Au₃Bi₄Nd₃ (space group I4̄3d) by r²SCAN+rVV10 → shear modulus of elasticity 40.0 GPa, Young's modulus (Y) 102 GPa, Poisson ratio (ν) 0.28, D_calc 11.6 g cm⁻³, hydrostatic bulk modulus 78.5 GPa, universal elastic anisotropy (AU) 0.03
Al₃Ba₅Ga₂Ge (space group P6̄m2) by DFT-r2SCAN → per-atom electron population of the occupied Al(3p) states 2.5, occupied Al 3p band center relative to the Fermi level -2.55 eV, per-atom electron population of the occupied Ge(4s) states 1.7, occupied Ge 4s band center relative to the Fermi level -6.96 eV, per-atom electron population of the occupied Ge(4p) states 4.2, occupied Ge 4p band center relative to the Fermi level -0.76 eV
Fm-3m VH2(111) on Fm-3m HfO2(111) by r²SCAN+rVV10 (remark: this method failed a lab check: work of separation) → work per unit area to separate the interface into two free surfaces 0.89 J/m2
calcite calcium carbonate, at 8 GPa by DFT-HSE06 → ΔV/V0 -8.346 %
CrO(PO4) (space group Pnma), double counting: following, kelvin: 600 by PBEsol+DMFT at 600 K, paramagnetic → Eg (DMFT, paramagnetic) 0.8 eV, largest long-lived local moment of the paramagnet along a single axis from dynamical mean-field theory 1.00 μ_B, largest unscreened (instantaneous) local moment along one axis within DMFT 1.81 μ_B
barium orthovanadate (space group R3̄m), Fe-for-vanadium substitution (Fe_V) by r²SCAN with HSE06 band edges (remark: further charges may be stable) → ZPL energy for hole capture by the -1 charge state 2.90 eV, E_rel (h⁺ capture at q = -1) 1.09 eV, mean phonon energy Eph for capture of a hole by the -1 charge state 64 meV, lower bound on the Huang–Rhys factor S for hole capture in charge state -1 16.9, classical hole capture barrier from the configuration coordinate diagram (initial charge -1) 0.75 eV, photoluminescence peak energy for radiative recombination of a valence-band hole with the defect in charge state -1 1.81 eV
Ba₄S₂Sb (space group Cmcm), 121Sb Mössbauer parameters by r²SCAN+rVV10 → Sb isomer shift relative to InSb 1.01 mm/s, quadrupolar coupling constant at the Sb nucleus 5.69 mm/s, antimony electric field gradient (Vzz) -13.0 ×10²¹ V/m², (Vxx − Vyy)/Vzz at the Sb site 0.55
MgN₄ScTa₂ (space group P2/m) by DFT-r2SCAN → magnesium electric field gradient (Vzz) -0.10 ×10²¹ V/m², (Vxx − Vyy)/Vzz at the Mg site 0.61, magnitude of e²qQ/h at the Mg site 0.484 MHz, highest ν_NQR(Mg) 0.137 MHz, scandium electric field gradient (Vzz) 0.20 ×10²¹ V/m², (Vxx − Vyy)/Vzz at the Sc site 0.86
Pnma PtSi(100) contact on Cmcm CaSO₄(100) by r²SCAN+rVV10 with HSE06 band edges (remark: this method failed a lab check: a barrier's change between two metals on one substrate) → barrier height ΦBn 3.65 eV, barrier height ΦBp 4.57 eV
BiO₆Sr₂V (space group Cmc2₁), positive charge carriers (holes) by r²SCAN with spin–orbit coupling → largest ratio of power factor to scattering time at 300 K 8.5 ×10¹⁰ W/(m K² s), largest ratio of power factor to scattering time at 600 K 13 ×10¹⁰ W/(m K² s), largest ratio of power factor to scattering time at 900 K 16 ×10¹⁰ W/(m K² s)
Ag₂CaF₈ (space group P4/mcc) by DFT-r2SCAN → per-axis rms displacement of Ag atoms from equilibrium at 0 K 0.041 Å, per-axis rms displacement of Ca atoms from equilibrium at 0 K 0.050 Å, per-axis rms displacement of F atoms from equilibrium at 0 K 0.072 Å
HfGaAl (space group P-6m2) by DFT (LDA) → electronic density of states near the Fermi level (within about 0.2 eV) 0.421 states/eV per atom, average vF 6.167 10⁵ m/s